First-principles data

Task: estimate the r2SCAN+rVV10 result for tetragonal Al<sub>5</sub>SrKGe in P4/nmm, #129.
Answer: cell volume (Z = 2) 372.5 Å³

Q: What does DFT (PBEsol) give for trigonal Ga<sub>2</sub>BP<sub>3</sub> in P3m1, #156?
A: The cell volume V is 102.9 Å³ and the number of formula units Z is 1.

Q: What does r2SCAN meta-GGA give for tetragonal PtMnLaGe<sub>2</sub> in I-4m2, #119?
A: The unit-cell volume is 194.9 Å³ and the number of formula units Z is 2.

Q: What does r2SCAN meta-GGA give for L10 PtCo in P4/mmm, #123?
A: The unit cell volume is 26.70 Å³ and the number of formula units Z is 1.

Task: estimate the DFT (PBE) result for tetragonal CuRuCo in I4mm, #107.
Answer: volume of the unit cell (Z = 2) 73.49 Å³

Task: estimate the MACE-MPA-0 (machine-learned potential) result for MoGa in Cmcm.
Answer: cell volume 121.2 Å³ and number of atoms in the cell 8

Task: estimate the SevenNet-l3i5 (machine-learned potential) result for Ag2TaNbO6 in R3.
Answer: unit cell volume (hexagonal axes) 380.2 Å³ and number of atoms in the cell 30

Task: estimate the r2SCAN+U result for orthorhombic MnBe<sub>2</sub>O<sub>3</sub> in Aea2, #41.
Answer: cell volume V (24 atoms) 208.6 Å³

Task: estimate the r2SCAN meta-GGA result for tetragonal PdRuBaSb<sub>2</sub> in P4/nmm, #129.
Answer: unit cell volume (10 atoms) 246.1 Å³ and volume per atom 24.61 Å³

Q: What does RPBE give for pyrite-type nickel disulfide?
A: The unit cell volume is 186.7 Å³ and the number of formula units Z is 4.

Task: estimate the r2SCAN meta-GGA result for trigonal Ge<sub>7</sub>Si<sub>9</sub> in P3m1, #156.
Answer: unit cell volume (16 atoms) 339.1 Å³

Q: What does PET-OMat-S (machine-learned potential) give for monoclinic Ca<sub>3</sub>SrGe<sub>2</sub>S<sub>8</sub> in C2, #5?
A: The volume of the conventional unit cell (28 atoms) is 731.9 Å³.

Task: estimate the DFT (PBE) result for cubic CuNiSc<sub>2</sub> in Fm-3m, #225.
Answer: unit-cell volume 265.3 Å³ and number of atoms in the cell 16

Q: What does r2SCAN+U+rVV10 give for rhombohedral TiNi<sub>2</sub>BiO<sub>6</sub> in R-3, #148?
A: The unit cell volume (hexagonal axes, Z = 12) is 1399 Å³.

Q: What does r2SCAN+rVV10 give for tetragonal InZn<sub>2</sub>AgTe<sub>4</sub> in I-4, #82?
A: The unit cell volume is 489.9 Å³, the number of atoms in the cell is 16 and the volume per atom is 30.62 Å³.

Q: What does r2SCAN meta-GGA give for CsNaCdS2 in P3m1?
A: The unit cell volume is 143.0 Å³, the number of formula units Z is 1 and the volume per atom is 28.59 Å³.

Q: What does DFT (PBEsol) give for trigonal PdCaPO<sub>6</sub> in P312, #149?
A: The unit cell volume (9 atoms) is 102.0 Å³ and the volume per atom is 11.33 Å³.

Q: What does rMS-RPBEl give for hexagonal PbSi<sub>3</sub> in P-6m2, #187?
A: The unit cell volume is 197.0 Å³ and the number of formula units Z is 2.

Q: What does SevenNet-l3i5 (machine-learned potential) give for orthorhombic Au<sub>2</sub>Cs<sub>2</sub>I<sub>3</sub>Br<sub>3</sub> in Fmm2, #42?
A: The unit-cell volume is 1606 Å³ and the number of formula units Z is 4.

Task: estimate the PET-MAD-S 1.6 (machine-learned potential) result for tetragonal ZnMgS<sub>2</sub> in P-4m2, #115.
Answer: unit cell volume 84.29 Å³ and number of atoms in the cell 4

Q: What does r2SCAN+D4 give for tetragonal bismuth oxide bromide in P4/nmm, #129?
A: The conventional cell volume is 127.1 Å³, the number of formula units Z is 2 and the volume per atom is 21.18 Å³.

Task: estimate the MACE-MPA-0 (machine-learned potential) result for CaNiSn3 in I4mm.
Answer: volume of the unit cell 245.3 Å³ and number of atoms in the cell 10

Task: estimate the r2SCAN meta-GGA result for monoclinic Cr<sub>2</sub>PdAg<sub>2</sub>S<sub>6</sub> in C2/m, #12.
Answer: unit cell volume (Z = 2) 449.7 Å³

Q: What does r2SCAN meta-GGA give for cubic BiAuSr in F-43m, #216?
A: The unit cell volume (12 atoms) is 363.3 Å³ and the volume per atom is 30.27 Å³.

Task: estimate the DFT (PBEsol) result for CdHg2Te3 in P3m1.
Answer: conventional cell volume 206.3 Å³, number of atoms in the cell 6 and volume per atom 34.39 Å³

Task: estimate the r2SCAN meta-GGA result for orthorhombic Zn<sub>2</sub>Au<sub>5</sub>Sr in Immm, #71.
Answer: conventional cell volume 320.8 Å³ and number of formula units Z 2

Task: estimate the DFT (PBE) result for Fe in Fm-3m (remark: doubtful).
Answer: cell volume (4 atoms) 41.04 Å³

Task: estimate the DFT (PBEsol) result for monoclinic SnSi<sub>3</sub>CGe<sub>3</sub> in Pm, #6.
Answer: unit-cell volume (Z = 1) 158.0 Å³ and volume per atom 19.75 Å³

Q: What does DFT (PBEsol) give for cubic AlRh<sub>3</sub>Y in Pm-3m, #221?
A: The volume of the unit cell (5 atoms) is 88.24 Å³.

Q: What does PET-OMat-S (machine-learned potential) give for tetragonal In<sub>2</sub>Sc<sub>2</sub>Al<sub>3</sub>N<sub>7</sub> in I4/mmm, #139?
A: The unit-cell volume (Z = 2) is 303.5 Å³.

Q: What does r2SCAN meta-GGA give for trigonal Be<sub>2</sub>AcLiH<sub>8</sub> in P-3, #147?
A: The unit cell volume (Z = 1) is 125.4 Å³.

Q: What does r2SCAN meta-GGA give for cubic AlGaNi<sub>2</sub> in Fm-3m, #225?
A: The volume of the unit cell is 188.8 Å³ and the number of atoms in the cell is 16.